[MS1] Ge2W (P6_222): unit cell volume (Z = 3) = 134.4 Å³
[r2SCAN] CeTi2O6 (C2/m): volume of the unit cell = 223.7 Å³, number of formula units Z = 2
[SevenNet-l3i5+D3(BJ) (machine-learned potential)] Th2SeS5 (Pm): cell volume = 204.3 Å³, number of atoms in the cell = 8
[r2SCAN] W3SiO8 (C222): unit cell volume = 256.3 Å³, number of atoms in the cell = 24
[rev-vdW-DF2] SrPbPI (Pmm2): conventional cell volume (Z = 1) = 180.2 Å³, volume per atom = 45.06 Å³
[PBEsol] OZn (R3m): unit cell volume (hexagonal axes) = 353.1 Å³, number of formula units Z = 15, volume per atom = 11.77 Å³
[PBEsol] BeGeI6KNa (R3): cell volume (hexagonal axes) = 1169 Å³, number of atoms in the cell = 30
[r2SCAN0] AlNa5O4 (Pbca): cell volume = 1032 Å³, number of atoms in the cell = 80